Computed values

Formula  Symmetry  Theory  Result
Be3Li2K2F10  Fdd2, No. 43  r2SCAN+rVV10  volume of the unit cell 1692 Å³; number of formula units Z 8
BiMn2Sb  P-6m2, No. 187  r2SCAN  volume of the unit cell 92.08 Å³; number of atoms in the cell 4; volume per atom 23.02 Å³
AuCu5Pt4Ba2  Cmmm, No. 65  PBEsol  volume of the unit cell (24 atoms) 427.7 Å³; volume per atom 17.82 Å³
Nb2CO  R-3m  MACE-MPA-0 (machine-learned potential)  volume of the unit cell (hexagonal axes) 138.7 Å³; number of formula units Z 3
Al2Ga2N3As  Pm, No. 6  OFR2  volume of the unit cell (8 atoms) 105.9 Å³
Li5VO2F4  P-3m1  HSE06  volume of the unit cell (Z = 1) 101.0 Å³; volume per atom 8.420 Å³
Zn3SeTe2  Immm, No. 71  PBEsol  volume of the unit cell (Z = 2) 255.2 Å³; volume per atom 21.26 Å³
β-TeO3  -  r2SCAN+rVV10  volume of the unit cell (hexagonal axes) 271.5 Å³; number of atoms in the cell 24